{"formula": "NiLiSbO4", "sg": "Imma, no. 74", "xc": "DFT-r2SCAN", "unit cell volume [Å³]": 311.9, "number of atoms in the cell": 28}
{"formula": "NiCo2C", "sg": "I-42m, no. 121", "xc": "DFT-PBE", "cell volume V (Z = 8) [Å³]": 288.6}
{"formula": "CrTi3C4", "sg": "P6_3/mmc, no. 194", "xc": "DFT-r2SCAN", "unit cell volume [Å³]": 153.8, "number of atoms in the cell": 16}
{"formula": "NbZrSi", "sg": "Ima2, no. 46", "xc": "GAM", "volume of the unit cell (Z = 4) [Å³]": 205.0, "volume per atom [Å³]": 17.08}
{"formula": "Ba3ZrSn2O9", "sg": "P-3m1", "xc": "rigid-ion Morse (force field)", "unit cell volume [Å³]": 214.2, "number of formula units Z": 1, "volume per atom [Å³]": 14.28}
{"formula": "CsIO3", "sg": "R3m, no. 160", "xc": "r²SCAN+rVV10", "cell volume (hexagonal axes, 15 atoms) [Å³]": 295.8, "volume per atom [Å³]": 19.72}
{"formula": "VK2Br6", "sg": "C2/m, no. 12", "xc": "r²SCAN+D3(BJ)-ATM", "conventional cell volume (18 atoms) [Å³]": 536.4}
{"formula": "RbAg2AuS2", "sg": "C2/m", "xc": "DFT-PBEsol", "unit-cell volume (Z = 2) [Å³]": 329.8}
{"formula": "ZnMgO2", "sg": "P4/mmm, no. 123", "xc": "rigid-ion Morse (force field)", "conventional cell volume [Å³]": 42.33, "number of formula units Z": 1}
{"formula": "PtCs2F6", "sg": "P-3m1, no. 164", "xc": "rev-vdW-DF2", "conventional cell volume (Z = 1) [Å³]": 170.7}
{"formula": "TaAlCaSrO6", "sg": "F-43m, no. 216", "xc": "DFT-PBEsol", "cell volume (Z = 4) [Å³]": 459.5}
{"formula": "SbNO", "sg": "I212121", "xc": "DFT-PBEsol", "volume of the unit cell (Z = 4) [Å³]": 240.0}